Simulation summary

Q: What does r2SCAN give for ordered IrSn$_{0.5}$Ge$_{0.5}$ [Pmmn]?
A: The formation energy is -0.31 eV/atom.

Q: What does r2SCAN give for PbCdZn2Se4 [P3m1]?
A: The formation energy is -0.67 eV/atom.